Calculations on MoTiSr2O6 (space group I4/m) with r²SCAN+U yield a volume of the conventional unit cell of 248.2 Å³ and a number of atoms in the cell of 20.
With r2SCAN, we obtain for PtSnS3Se (space group C2/m) a volume of the conventional unit cell of 552.0 Å³, a number of atoms in the cell of 24 and a volume per atom of 23.00 Å³.
Calculations on SrCsBr3 (space group Cm) with PBEsol yield a volume of the conventional unit cell (Z = 2) of 414.5 Å³ and a volume per atom of 41.45 Å³.
With PBE, we obtain for MnBi (space group P63/mmc) a volume of the conventional unit cell (4 atoms) of 92.72 Å³.
Calculations on Ga4AsPSb2 (space group I-4) with PET-OMat-S (machine-learned potential) yield a volume of the conventional unit cell of 413.9 Å³ and a number of formula units Z of 2.
With r2SCAN, we obtain for MgTe (space group Fm-3m) a volume of the conventional unit cell (Z = 4) of 210.0 Å³.
Calculations on Zn2MgO3 (space group Imm2) with r2SCAN yield a volume of the conventional unit cell of 142.0 Å³, a number of formula units Z of 2 and a volume per atom of 11.83 Å³.
Calculations on In2S2Te (space group C2) with PET-OMat-S (machine-learned potential) yield a volume of the conventional unit cell of 528.3 Å³ and a number of formula units Z of 4.
With MACE-MPA-0 (machine-learned potential), we obtain for Ti2HfBa3O9 (space group Cmmm) a volume of the conventional unit cell of 410.9 Å³ and a number of atoms in the cell of 30.
Calculations on W2TaAg (space group Cmm2) with r2SCAN yield a volume of the conventional unit cell (Z = 2) of 133.7 Å³.
With r²SCAN+D4, we obtain for Bi2S3 (space group R-3c) a volume of the conventional unit cell (hexagonal axes, Z = 6) of 823.5 Å³ and a volume per atom of 27.45 Å³.
With LAK, we obtain for tetragonal ADA (NH6AsO4) a volume of the conventional unit cell of 442.6 Å³ and a number of formula units Z of 4.